Simulation summary

formula	space group	functional	result
RbTlZnI₄	P2₁/m	r2SCAN+rVV10	nearest-neighbour bond length d(Zn–I) 2.58 Å; nearest-neighbour bond length d(Tl–I) 3.52 Å; nearest-neighbour bond length d(Rb–I) 3.56 Å
RbAgHgBr₅	C2/c	r2SCAN+rVV10	nearest-neighbour bond length d(Hg–Br) 2.60 Å; nearest-neighbour bond length d(Ag–Br) 2.61 Å; nearest-neighbour bond length d(Rb–Br) 3.41 Å
PbCuOsO₅	C2/c	DFT (r2SCAN)	nearest-neighbour bond length d(Os–O) 1.83 Å; nearest-neighbour bond length d(Cu–O) 1.92 Å; nearest-neighbour bond length d(Pb–O) 2.42 Å
TlNpTiO₆	P312	DFT (r2SCAN)	nearest-neighbour bond length d(Ti–O) 1.97 Å; nearest-neighbour bond length d(Np–O) 2.01 Å; nearest-neighbour bond length d(Tl–O) 2.84 Å
K₂La₂PaSe₆	C2/m	r2SCAN+rVV10	nearest-neighbour bond length d(Pa–Se) 2.87 Å; nearest-neighbour bond length d(La–Se) 3.01 Å; nearest-neighbour bond length d(K–Se) 3.32 Å
L10 AgSbTe₂	-	r2SCAN+rVV10	nearest-neighbour bond length d(Ag–Te) 3.01 Å; nearest-neighbour bond length d(Sb–Te) 3.01 Å
RbIrCdIn₂	P4/mmm	DFT (r2SCAN)	nearest-neighbour bond length d(Ir–In) 2.59 Å; nearest-neighbour bond length d(Ir–Cd) 2.68 Å; nearest-neighbour bond length d(Rb–Cd) 3.66 Å
C₁₅H₁₁NS	Cmc2₁	r2SCAN+rVV10	nearest-neighbour bond length d(C–H) 1.08 Å; closest C–C contact distance 1.21 Å; nearest-neighbour bond length d(C–N) 1.35 Å; nearest-neighbour bond length d(C–S) 1.76 Å
SrAl2Cm2O7	I4/mmm	DFT (r2SCAN)	nearest-neighbour bond length d(Al–O) 1.86 Å; minimum Cm–O interatomic distance 2.35 Å; nearest-neighbour bond length d(Sr–O) 2.63 Å
YbRu₂P₂	I4/mmm	DFT (r2SCAN)	nearest-neighbour bond length d(Ru–P) 2.33 Å; nearest-neighbour bond length d(Yb–P) 3.10 Å
Nb₂AuC	R3m	DFT (r2SCAN)	nearest-neighbour bond length d(Nb–C) 2.17 Å; nearest-neighbour bond length d(Nb–Au) 2.90 Å
Tm5Ir3	P63/mcm	DFT (r2SCAN)	nearest-neighbour bond length d(Tm–Ir) 2.80 Å
Mg₂CoNpO₆	R3	r2SCAN+U	nearest-neighbour bond length d(Mg–O) 2.03 Å; nearest-neighbour bond length d(Co–O) 2.07 Å; nearest-neighbour bond length d(Np–O) 2.07 Å
Cs4La3BiS8	R-3m	r2SCAN+rVV10	nearest-neighbour bond length d(Bi–S) 2.88 Å; nearest-neighbour bond length d(La–S) 2.90 Å; nearest-neighbour bond length d(Cs–S) 3.50 Å
C₁₃H₁₈N₂O₂S	P1̄	r2SCAN+rVV10	nearest-neighbour bond length d(H–N) 1.02 Å; nearest-neighbour bond length d(C–H) 1.08 Å; nearest-neighbour bond length d(C–N) 1.28 Å; closest C–C contact distance 1.39 Å; nearest-neighbour bond length d(O–S) 1.43 Å
ordered K₀.₅Na₀.₅CaBr₃	R3	r2SCAN+rVV10	nearest-neighbour bond length d(Ca–Br) 2.85 Å; nearest-neighbour bond length d(Na–Br) 2.97 Å; nearest-neighbour bond length d(K–Br) 3.15 Å
Tb₂Fe₁₇N₃	R3̄m	DFT (r2SCAN)	nearest-neighbour bond length d(Fe–N) 1.89 Å; closest Fe–Fe contact distance 2.41 Å; nearest-neighbour bond length d(Tb–N) 2.51 Å
Co₅Zn₂GeB₂	P4/mbm	DFT (r2SCAN)	nearest-neighbour bond length d(Co–B) 1.99 Å; nearest-neighbour bond length d(Co–Ge) 2.39 Å; nearest-neighbour bond length d(Zn–B) 2.46 Å
ZrRu₅Al₄	P4/mmm	DFT (r2SCAN)	nearest-neighbour bond length d(Ru–Al) 2.60 Å; nearest-neighbour bond length d(Zr–Ru) 2.73 Å
Sn₄AsSe₇	Cm	r2SCAN+rVV10	nearest-neighbour bond length d(As–Se) 2.43 Å; nearest-neighbour bond length d(Sn–Se) 2.65 Å
Mg₃Ti₃In₂	Amm2	DFT (r2SCAN)	nearest-neighbour bond length d(Ti–In) 2.94 Å; nearest-neighbour bond length d(Mg–Ti) 2.96 Å; closest Mg–Mg contact distance 2.97 Å
Ca₈Zn₂P	C2/m	DFT (r2SCAN)	nearest-neighbour bond length d(Ca–P) 2.82 Å; nearest-neighbour bond length d(Ca–Zn) 3.00 Å
Ba2CuAg	Amm2	DFT (r2SCAN)	nearest-neighbour bond length d(Cu–Ag) 2.76 Å; nearest-neighbour bond length d(Ba–Cu) 3.35 Å; nearest-neighbour bond length d(Ba–Ag) 3.37 Å
Ba₂PdPt₂	Immm	DFT (r2SCAN)	closest Pt–Pt contact distance 2.74 Å; nearest-neighbour bond length d(Pd–Pt) 2.77 Å; nearest-neighbour bond length d(Ba–Pt) 3.24 Å
V₉O₂₂	P2₁	r2SCAN+U	nearest-neighbour bond length d(V–O) 1.56 Å
Fe4Ni15Ir	P4/mmm	DFT (r2SCAN)	nearest-neighbour bond length d(Fe–Ni) 2.48 Å; closest Ni–Ni contact distance 2.48 Å; nearest-neighbour bond length d(Ni–Ir) 2.50 Å
KTiBr₃	P1	r2SCAN+U+rVV10	nearest-neighbour bond length d(Ti–Br) 2.68 Å; nearest-neighbour bond length d(K–Br) 3.30 Å
C₁₂H₄F₆	C2/c	r2SCAN+rVV10	nearest-neighbour bond length d(C–H) 1.08 Å; nearest-neighbour bond length d(C–F) 1.34 Å; closest C–C contact distance 1.38 Å
Ti₂Ir₂Au	P4/mbm	DFT (r2SCAN)	nearest-neighbour bond length d(Ti–Ir) 2.58 Å; nearest-neighbour bond length d(Ir–Au) 2.85 Å
PbVO(PO₄)	P1̄	r2SCAN+U	nearest-neighbour bond length d(P–O) 1.53 Å; nearest-neighbour bond length d(V–O) 1.95 Å; nearest-neighbour bond length d(Pb–O) 2.25 Å
YAg2Zn2	I4/mmm	DFT (r2SCAN)	closest Zn–Zn contact distance 2.42 Å; nearest-neighbour bond length d(Ag–Zn) 2.63 Å; nearest-neighbour bond length d(Y–Zn) 3.15 Å
SnSe₂	R3̄m	r2SCAN+rVV10	nearest-neighbour bond length d(Sn–Se) 2.71 Å